Mn2InCr3Se8 [R-3m]; r2SCAN; total magnetic moment 19.00 μB per formula unit